Calculated properties

formula & space group & system & method & result \\
\hline
Na₂LiTlI₄ & Cmmm & (010) in-plane biaxial strain of +1% & DFT (LDA) & lowest optical phonon at the zone centre (negative if imaginary) 32.25 cm⁻¹; mean electronic relative permittivity 4.621; long-wavelength refractive index (mean over directions) 2.150 \\
ZnV₀.₅Fe₁.₅O₄ & Fd3̄m & substitutionally disordered alloy & r²SCAN+U & volume 10.7 Å³ per atom \\